First-principles data

With r2SCAN+SOC, we obtain for Ba2PbS3 (P-3m1, trigonal) a volume of the conventional unit cell (Z = 1) of 185.4 Å³.

Calculations on Co6AlSi (P4/mmm) with DFT (r2SCAN) yield a volume of the unit cell (8 atoms) of 87.76 Å³.

Calculations on Cs3Au2I (Immm) with DFT-PBEsol yield a cell volume V (Z = 2) of 586.8 Å³.

Calculations on Zn8Be7PtS16 (P1, triclinic) with DFT (r2SCAN) yield a unit-cell volume of 554.6 Å³, a number of atoms in the cell of 32 and a volume per atom of 17.33 Å³.

Calculations on SrNbO3 (Pnma) with DFT-PBEsol yield a cell volume V (Z = 4) of 257.6 Å³.

With GFN1-xTB (tight binding), we obtain for BAl7P8 (R3m, rhombohedral) a volume of the conventional unit cell (hexagonal axes) of 975.5 Å³ and a number of formula units Z of 3.

With PBE+U, we obtain for Mn3FeSi2O8 (P2_1, monoclinic) a cell volume of 332.4 Å³ and a number of atoms in the cell of 28.

Calculations on FeSi2 (Cmce, orthorhombic) with revTPSS yield a unit cell volume of 579.4 Å³ and a number of atoms in the cell of 48.